Compound & Symmetry & Case & Functional & Remark & Result \\
\hline
hexagonal O$_{3}$Te & P6$_{3}$22, hexagonal & at T = 600 K & DFT-r2SCAN & - & lattice thermal conductivity within one 100 nm grain (a) 7.8 W/(m K); lattice thermal conductivity within one 100 nm grain (b) 7.8 W/(m K); lattice thermal conductivity within one 100 nm grain (c) 21 W/(m K) \\
cubic CuInPdY & F-43m, cubic & at the lattice parameters of YPtPdIn & DFT-PBEsol & - & density of states within about 0.2 eV of the Fermi level 0.588 states/eV per atom; mean Fermi velocity 5.575 10⁵ m/s; Drude plasma energy (mean over directions) 5.224 eV; resistivity times mean free path, ρλ (mean over directions) 11.05 10⁻¹⁶ Ω m² \\
hexagonal CLa$_{5}$Sn$_{3}$ & P6$_{3}$/mcm, hexagonal & - & DFT-r2SCAN & - & site moments (Sn) 0.05 μB; site moments (C) 0.07 μB \\
monoclinic CaSc$_{2}$Se$_{4}$ & P2/m, monoclinic & - & DFT-r2SCAN & - & Frohlich binding (hole) 40 meV; Frohlich binding (electron) 43 meV \\
orthorhombic Mg$_{2}$SSe & Pmmn, orthorhombic & - & SCAN & - & energy of formation -1.51 eV/atom \\
monoclinic Cl$_{6}$CuK$_{2}$Li & P2$_{1}$/c, monoclinic & - & r2SCAN+rVV10 shifted to the HSE06 gap & - & refractive index at 589 nm (along b) 3.53; refractive index at 589 nm (at 22° from a) 2.10; refractive index at 589 nm (at 13° from c) 4.64 \\
tetragonal Ge$_{3}$Sr$_{5}$ & I4/mcm, tetragonal & - & HSE06 + SOC & - & undoped carriers of each sign (300 K) 7.3e+19 per cm³; undoped carriers of each sign (600 K) 1.2e+20 per cm³; undoped carriers of each sign (900 K) 2.2e+20 per cm³ \\
tetragonal Au$_{3}$Pd$_{4}$Pt & I4/mmm, tetragonal & - & DFT-r2SCAN & - & nearest neighbours (Pd–Au) 2.79 Å; nearest neighbours (Pd–Pt) 2.79 Å; nearest neighbours (Au–Au) 2.83 Å \\
cubic K(110)/cubic GaP(110) interface & - & - & r2SCAN+rVV10 & this method failed a lab check: work of separation & work of separation 0.77 J/m² \\
Ti5Si3 & P63/mcm & - & DFT-PBEsol & - & net moment 0.00 μB/atom \\
V2Ni3Si & R-3m & - & DFT-r2SCAN & With all its spins parallel, the crystal lies 12 meV per spin above this order in r2SCAN, which is far less than in the model. So its spins don't follow the model, and none of these values can be relied on & mean field temperature 588 K; Curie Weiss temperature 219 K \\
tetragonal MnPd$_{2}$Pt$_{5}$ & I4/mmm, tetragonal & - & DFT-r2SCAN & - & unscreened plasma energy of free electrons 5.43 eV; least unscreened plasma energy over polarisations 4.39 eV; plasmonic quality −ε1/ε2 at 633 nm 0.61; sunlight absorbed by an opaque piece 26 %; daylight through a 10 nm film 17 %; width of hyperbolic range 0.00 eV \\